compound  symmetry  method  result
ScMgB₄  P6/mmm, No. 191  r²SCAN  mean atoms-in-molecules (AIM) charge on Sc 1.61 e; mean atoms-in-molecules (AIM) charge on Mg 1.68 e; mean atoms-in-molecules (AIM) charge on B -0.82 e
W₃Mo₄  I4/mmm, No. 139  r²SCAN  E_form 0.00 eV/atom